Simulation summary

Q: What does PET-OMAD-S (machine-learned potential) give for the Ta-Ag compound Ta8Ag (I4/mmm, #139)?
A: The volume of the conventional unit cell (18 atoms) is 316.4 Å³.

Q: What does r2SCAN give for Rb2RhCl2F4 (I4/mmm, #139)?
A: The cell volume V (Z = 2) is 373.9 Å³.

Q: What does PBE give for Ir3VO8 (Cmmm)?
A: The volume of the conventional unit cell is 258.0 Å³, the number of formula units Z is 2 and the volume per atom is 10.75 Å³.

Task: estimate the SG4 result for ScAgCuIn (F-43m).
Answer: volume of the unit cell 277.4 Å³ and number of atoms in the cell 16

Q: What does PET-MAD-S 1.6 (machine-learned potential) give for Al5N2PAs2 (Imm2, #44)?
A: The cell volume V is 329.5 Å³ and the number of formula units Z is 2.

Q: What does rev-vdW-DF2 give for the platinum tin sulfide PtSnS3 (R3m, #160)?
A: The unit cell volume (hexagonal axes, 15 atoms) is 311.2 Å³ and the volume per atom is 20.75 Å³.

Q: What does r2SCAN give for the technetium nickel germanide TcNi3Ge4 (Pm, #6)?
A: The cell volume V (8 atoms) is 111.0 Å³.

Q: What does PBE give for LiSrBi (P63/mmc)?
A: The unit cell volume (6 atoms) is 179.5 Å³.

Q: What does r2SCAN+rVV10 give for NaPuTeSe (R3m, #160)?
A: The cell volume V (hexagonal axes) is 351.2 Å³ and the number of atoms in the cell is 12.

Q: What does r2SCAN give for the Yb-Au compound YbAu (Pnma, #62)?
A: The unit cell volume (Z = 4) is 191.7 Å³.

Task: estimate the r2SCAN result for the chromium tantalum tungsten nitride Cr2TaWN4 (P3m1, #156).
Answer: volume of the conventional unit cell 89.98 Å³ and number of formula units Z 1

Q: What does PBEsol give for Sn4Pb3GeSe2Te6 (Pm, #6)?
A: The cell volume V (16 atoms) is 483.4 Å³.